Q: What does r2SCAN meta-GGA give for trigonal Nb10Ga6N [P-31m, #162]?
A: The Nb 4d partial density of states at the Fermi level per eV per Nb atom is 0.55, the Ga 4s partial density of states at the Fermi level per eV per Ga atom is 0.010, the Ga 4p partial density of states at the Fermi level per eV per Ga atom is 0.093 and the N 2p partial density of states at the Fermi level per eV per N atom is 0.017.

Task: estimate the r2SCAN+rVV10 shifted to the HSE06 gap result for orthorhombic Rb7O2BrCl2 [Imm2, #44].
Answer: n (E ∥ a, λ = 589 nm) 1.73, index of refraction along b at a wavelength of 589 nm 1.70 and real part of the refractive index for E ∥ c at 589 nm 1.70

Q: What does r2SCAN + SOC give for monoclinic ZnAs2 [P21/c, #14] (remark: The undoped crystal's own electrons and holes change the coefficient by 10 μV/K or more up to 10¹⁸ per cm³ at 600 K and up to 10¹⁹ at 900 K, and the second set's often at heavier doping and lower temperature too. Those values hang on the gap, and on giving electrons and holes the same relaxation time. r2SCAN usually makes a gap too narrow. HSE06 gives these bands a gap of 0.91 eV)?
A: The Seebeck coefficient α (undoped, direction of maximum σ, T = 300 K) is 0 uV/K, the Seebeck coefficient α (undoped, direction of maximum σ, T = 600 K) is 11 uV/K, the Seebeck coefficient α (undoped, direction of maximum σ, T = 900 K) is -5 uV/K, the Seebeck coeff. (intrinsic, 2nd most conductive direction, 300 K) is -424 uV/K, the Seebeck coeff. (intrinsic, 2nd most conductive direction, 600 K) is -204 uV/K and the Seebeck coeff. (intrinsic, 2nd most conductive direction, 900 K) is -114 uV/K.

Task: estimate the r2SCAN+rVV10 result for monoclinic C12H10CoKN10 [C2/c, #15].
Answer: compression modulus 20 GPa

Q: What does HSE06 hybrid DFT give for hexagonal Cu3BrCl3 [P63/m, #176]?
A: The largest unsigned sphere-projected magnetic moment among copper sites is 0.24 Bohr magnetons.

Task: estimate the r2SCAN meta-GGA result for tetragonal MnNiGa2 [P4/mmm, #123].
Answer: magnitude of e²qQ/h at the Ni site 6.71 MHz, max. NQR freq. (Ni) 3.35 MHz, EFG tensor eigenvalue V_zz for Ga -2.45 ×10²¹ V/m², η_Q(Ga) 0.00, magnitude of e²qQ/h at the Ga site 10.1 MHz and max. NQR freq. (Ga) 5.07 MHz

Task: estimate the PET-OMat-S (machine-learned potential) result for monoclinic CrAs2 [C2/m, #12] (+4.5% strain along the [001] axis, no transverse cell relaxation).
Answer: E_strained − E_unstrained 21.29 meV per atom and uniaxial normal stress (compression negative) 9.093 GPa

Task: estimate the r2SCAN+rVV10 result for CuInSnSe4 [Imma].
Answer: electron effective mass along a 0.097 m0, electron effective mass along the c axis 0.12 m0 and electron effective mass along the b axis 0.18 m0

Task: estimate the r2SCAN meta-GGA result for tetragonal HfRu2RhIn2 [P4/mmm, #123].
Answer: net magnetic moment μ 0.00 μB per atom

Q: What does r2SCAN meta-GGA give for tetragonal Na2IrF6 [P42/mnm, #136]?
A: The Weiss constant θ is -0.37 K.

Task: estimate the r2SCAN meta-GGA result for orthorhombic Sc6MnCo5 [Immm, #71].
Answer: mean Bader effective charge Q_B of Sc 1.41 e, mean Bader effective charge Q_B of Mn -0.87 e and mean Bader effective charge Q_B of Co -1.52 e

Task: estimate the r2SCAN+U result for tetragonal Rb2KNi2F7 [I4/mmm, #139].
Answer: formation energy -2.71 eV atom⁻¹

Task: estimate the r2SCAN meta-GGA result for monoclinic GaAl2As3 [Cc, #9].
Answer: maximum Pockels coefficient r_max 1.73 pm/V, maximum electro-optic figure of merit n³r 47.9 pm/V and largest electro-optic n³r normalised to the permittivity along the field 4.29 pm/V

Task: estimate the r2SCAN+rVV10 result for triclinic Ba7Sb2Te4 [P1, #1].
Answer: mass density 5.11 g/cm3 and cohesive energy E_c 4.13 eV atom⁻¹

Q: What does SevenNet-0 (machine-learned potential) give for RbLi2TeF [P4/mmm]?
A: The atomic volume is 23.8 Å³ per atom.

Task: estimate the r2SCAN+rVV10 with HSE06 band edges result for V_K in monoclinic K2ThSeS2 [C2/m, #12] (on the 2a site, fractional coordinates 0, 0, 0) (remark: further charges may be stable).
Answer: no-phonon line energy for electron trapping by the defect in charge state 0 2.77 eV, E_rel (e⁻ capture at q = 0) 0.64 eV, mean phonon energy of the q → q − 1 electron-capture transition with q = 0 22 meV, HR factor S, lower limit (e⁻ capture, charge state 0) 29.4, classical NMP barrier (e⁻ capture, initial charge state 0) 1.80 eV and peak emission energy E_em for electron capture at charge 0 (if radiative) 2.14 eV